First-principles data

Crystal  Symmetry  Method  Vibrational contribution to the entropy at 50 K [J/(mol K)]  Vibrational contribution to the entropy at 100 K [J/(mol K)]  Vibrational contribution to the entropy at 200 K [J/(mol K)]  Vibrational contribution to the entropy at 298 K [J/(mol K)]  Vibrational contribution to the entropy at 600 K [J/(mol K)]  Vibrational contribution to the entropy at 1000 K [J/(mol K)]
Cs2 O2 Pb1  #2  r2SCAN+rVV10  46.5  96.0  162.0  206.0  289.5  352.5